Calculations on a Li dopant on a Zn site in tetragonal As<sub>4</sub>BeGe<sub>2</sub>Zn [I-4] with HSE06 yield an E(0/-1) - E<sub>VBM</sub> of 0.03 eV and an E<sub>CBM</sub> - E(0/-1) of 1.28 eV.
Calculations on SbTe2 [P-3m1] with vdW-DF3-opt2 yield a density of 6.58 g/cm3, a formation energy ΔE<sub>cp</sub> relative to the most competing phases of 58 meV per atom and an electronic DOS g(E<sub>F</sub>) of 0.66 per eV per atom.
With r2SCAN, we obtain for Al on Hf's site next to La on Zr's site in HfZrO4 [Pc] (an ordered alloy) (remark: Al_Hf–La_Zr(0) can rearrange into a lower defect; the host may rearrange around Al_Hf–La_Zr(0); Al_Hf–La_Zr can rearrange into a lower defect) a pair binding energy (isolated defects minus complex) for (Al<sub>Hf</sub>-La<sub>Zr</sub>)<sup>0</sup> formed from Al<sub>Hf</sub><sup>0</sup> + La<sub>Zr</sub><sup>0</sup> of 1.06 eV.
With r2SCAN, we obtain for rhombohedral GaMgNiSr [R3m] a unit-cell parameter a of 4.278 Å, a unit-cell parameter c of 17.62 Å, a density of 4.286 g/cm3, a mean nearest-neighbour (NN) spacing of 2.722 Å and a shortest interatomic distance d<sub>min</sub> of 2.472 Å.
Calculations on a MgSSe (Se fraction 0.125)/ZnSSe (Se fraction 0.5) heterostructure, (001) orientation, at the in-plane lattice constant of GaAs with HSE06+SOC yield an E<sub>c</sub>(ZnS<sub>0.5</sub>Se<sub>0.5</sub>) - E<sub>c</sub>(MgS<sub>0.875</sub>Se<sub>0.125</sub>) of -0.462 eV, an E<sub>v</sub>(MgS<sub>0.875</sub>Se<sub>0.125</sub>) - E<sub>v</sub>(ZnS<sub>0.5</sub>Se<sub>0.5</sub>) of -1.18 eV, a computed bandgap of MgS<sub>0.875</sub>Se<sub>0.125</sub> of 4.23 eV and a computed bandgap of ZnS<sub>0.5</sub>Se<sub>0.5</sub> of 2.60 eV.
With PBEsol, we obtain for Hf4SnPbAs6 [I-42m] (remark: without LO-TO splitting) a maximum zone-center phonon frequency (no LO-TO splitting) of 239 cm-1.
With r2SCAN, we obtain for orthorhombic CuPu<sub>2</sub>RbS<sub>4</sub> [Cmcm] a size of the Cu NMR quadrupolar coupling C<sub>Q</sub> of 10.4 MHz and a highest zero-field quadrupole resonance frequency of the Cu nuclei of 5.52 MHz.
With HSE06, we obtain for Cs2NpPu2Se6 [C2/m] a computed smallest direct gap of 1.88 eV.